DFT (r2SCAN) run on NaW₅ReAsTe₇ (space group No. 1) finished: bulk modulus = 45 GPa